We ran LDA on tin sesquioxide (Sn2O3) [Pmn2_1] and found that its formation energy is -1.75 eV atom⁻¹.